First-principles data

At the r²SCAN level, Ti4SnSb2 [I-42d] shows a magnetic moment of 0.00 μB per atom.
At the revTPSS level, Th3P4-type La$_3$Se$_4$ shows a magnetic moment of 0.00 μB per atom.
According to r2SCAN+U, Ba$_4$SrMo$_3$O$_{12}$ [Immm] has a magnetic moment of 0.00 μB per atom.
At the r²SCAN level, ScRuN [Ibam] shows a magnetic moment of 0.00 μB per atom.
According to r²SCAN, Mn$_6$Zn$_2$CN [P4/mmm] (remark: the magnetic order is undecided) has a magnetic moment of 0.58 μB per atom.
According to r²SCAN, Ti$_5$Ga$_2$Sb [I4/mcm] has a magnetic moment of 0.24 μB per atom.
According to r²SCAN, TiCuIn [Cmcm] (remark: the magnetic order is undecided) has a magnetic moment of 0.00 μB per atom.
At the r2SCANh level, Zn$_2$I$_3$Cl$_3$ [C2] shows a magnetic moment of 0.00 μB per atom.